Computed values

compound, space group, method, result
AlMg₂NaS₄, No. 121, MACE-MPA-0 (machine-learned potential), unit-cell volume (16 atoms) 368.6 Å³; volume per atom 23.04 Å³
MoPa₂Si₂, No. 127, r2SCAN, cell volume V 195.2 Å³; number of formula units Z 2
CaCo4In6, I-42m, r2SCAN, volume of the conventional unit cell (Z = 2) 437.0 Å³
InGaB2N3Sb, Cm, MACE-MPA-0 (machine-learned potential), unit cell volume (16 atoms) 270.1 Å³
Sr4GeP4, P-43n, r2SCAN, volume of the unit cell (Z = 8) 1969 Å³; volume per atom 27.35 Å³
Nb₂WTa₅C₆, No. 6, PET-OMat-S (machine-learned potential), unit cell volume 173.0 Å³; number of atoms in the cell 14
IrInF₆, No. 148, r2SCAN, "conventional cell volume (hexagonal axes, Z = 3) 318.7 Å³; volume per atom 13.28 Å³"
Mo₄N₃, No. 44, r2SCAN, unit cell volume (Z = 2) 151.9 Å³; volume per atom 10.85 Å³
Ga₃RhLa, No. 107, PET-OMat-S (machine-learned potential), unit-cell volume 202.1 Å³; number of formula units Z 2; volume per atom 20.21 Å³
TlSbSe2, P1, r2SCAN+rVV10, volume of the unit cell 240.2 Å³; number of atoms in the cell 8; volume per atom 30.03 Å³
SnGe₃, No. 160, PET-OMat-S (machine-learned potential), unit cell volume (hexagonal axes) 325.0 Å³; number of formula units Z 3
Sr₆AsN, No. 12, r2SCAN, unit cell volume (16 atoms) 640.4 Å³
MoRh2Pt, Pmm2, LDA, unit-cell volume 55.89 Å³; number of atoms in the cell 4; volume per atom 13.97 Å³
Zn₂Sr₂Sb₂O, No. 194, AM05, unit cell volume 335.1 Å³; number of atoms in the cell 14
Zn2InPN4, I-4, r2SCAN+rVV10, unit cell volume 183.4 Å³; number of atoms in the cell 16
PaLa₆O₁₂, No. 148, r2SCAN, "unit cell volume (hexagonal axes, Z = 3) 958.7 Å³; volume per atom 16.82 Å³"